Calculated properties

## CrCd2Ge2 [Imm2]
PBEsol results
remark: doubtful
unit-cell volume (Z = 2): 206.0 Å³

## BeMn4Cs2P4 [P-4m2]
r2SCAN+rVV10 results
unit-cell volume (Z = 1): 277.8 Å³
volume per atom: 25.25 Å³

## Hg2Cd4SeTe5 [P3m1]
Stillinger-Weber (force field) results
unit-cell volume: 393.7 Å³
number of atoms in the cell: 12
volume per atom: 32.81 Å³

## Al2Cr2NbTaC2 [P3m1]
LDA results
unit-cell volume: 98.80 Å³
number of formula units Z: 1
volume per atom: 12.35 Å³